DFT results

zirconium nickel tin half-Heusler / r²SCAN / cell volume V: 228.7 Å³ / number of atoms in the cell: 12 / volume per atom: 19.06 Å³